Simulation summary

| Crystal | Symmetry | Theory | Remark | Result |
|---|---|---|---|---|
| Eu3HgO | Pm-3m | r2SCAN+rVV10 | - | volume of the unit cell (5 atoms) 122.5 Å³ |
| Ni2HgSn | P-3m1 | PET-OMat-S (machine-learned potential) | - | cell volume V (12 atoms) 210.6 Å³ |
| Pt3Cu5 | Cmmm | EAM (force field) | - | unit cell volume (Z = 2) 196.3 Å³ |
| A15 Fe | Pm-3n | r2SCAN | - | unit cell volume (8 atoms) 96.08 Å³; volume per atom 12.01 Å³ |
| VMnIrRh | Pmmm | LDA | - | unit cell volume (Z = 1) 50.17 Å³ |
| RhPS | Pmn21 | r2SCAN | - | volume of the unit cell 93.24 Å³; number of formula units Z 2 |
| Ba3GaO5 | I4/mcm | SCAN+rVV10 | - | volume of the unit cell 608.8 Å³; number of atoms in the cell 36 |
| AgCu3Ga2 | P3m1 | PBEsol | - | cell volume V (Z = 1) 82.24 Å³ |
| LaNpF6 | Imm2 | r2SCAN | - | conventional cell volume 433.3 Å³; number of formula units Z 4 |
| InAl2As2Sb | Imm2 | r2SCAN | - | cell volume (12 atoms) 319.9 Å³; volume per atom 26.66 Å³ |
| K2Cd3BH4 | P3 | r2SCAN+rVV10 | - | volume of the unit cell (10 atoms) 212.7 Å³ |
| Fe2Pt4SeS3 | Cm | PBEsol | - | unit cell volume 288.8 Å³; number of formula units Z 2 |
| PbGa2O4 | Ama2 | LDA | - | cell volume (28 atoms) 406.6 Å³ |
| La2Hf2O7 | C2/m | HSE06 | - | unit cell volume (Z = 2) 393.8 Å³; volume per atom 17.90 Å³ |
| TaWO5 | C2/c | r2SCAN | - | unit cell volume (Z = 4) 339.1 Å³ |
| FrRbO | F-43m | r2SCANh | - | cell volume (Z = 4) 354.4 Å³ |
| rock-salt CsCl | Fm-3m | r2SCAN+rVV10 | - | volume of the unit cell (Z = 4) 331.8 Å³ |
| Sr2OF2 | P42/mcm | r2SCAN+rVV10 | - | conventional cell volume 207.7 Å³; number of formula units Z 2 |
| LuCoIrGe2 | I-4m2 | HSE06 | - | volume of the unit cell (Z = 2) 162.3 Å³ |
| YSc2In3N6 | Cm | PET-OMat-S+D3(BJ) (machine-learned potential) | - | unit-cell volume 300.4 Å³; number of atoms in the cell 24 |
| SrMnOF4 | Imma | r2SCAN+U | - | conventional cell volume 367.4 Å³; number of atoms in the cell 28; volume per atom 13.12 Å³ |
| V2CuRuNi2Ga2 | C222 | HISS | doubtful: it relaxed to a cell whose proportions differ from the given one's by over 8% | volume of the conventional unit cell (16 atoms) 198.1 Å³ |
| Hf2CN | P4/mmm | PBEsol | - | unit cell volume 47.22 Å³; number of formula units Z 1 |
| NaMgP | R-3m | PBEsol | - | conventional cell volume (hexagonal axes, 18 atoms) 384.3 Å³ |
| SbAl4PAs4 | R3m | r2SCAN | - | cell volume (hexagonal axes) 726.6 Å³; number of formula units Z 3 |
| α-GeTe | R3m | PBEsol | - | unit-cell volume (hexagonal axes, Z = 3) 164.5 Å³; volume per atom 27.41 Å³ |
| Ho3NiGe2 | Pnma | PBE | - | unit cell volume (Z = 4) 527.0 Å³; volume per atom 21.96 Å³ |
| monoclinic KO3Cl | - | PBEsol | - | volume of the conventional unit cell (Z = 2) 172.5 Å³ |
| Ge2MgSSe2 | P-3m1 | r2SCAN | - | unit-cell volume 125.9 Å³; number of atoms in the cell 6 |
| Ba3Sr3Sn2S2 | P-4m2 | revPBE | - | conventional cell volume 405.9 Å³; number of atoms in the cell 10 |
| Ti2TaWAl8 | Imm2 | PET-OMat-S (machine-learned potential) | - | cell volume 378.4 Å³; number of atoms in the cell 24 |
| YNi2P2 | I4/mmm | PET-OMat-S (machine-learned potential) | - | cell volume (Z = 2) 140.6 Å³; volume per atom 14.06 Å³ |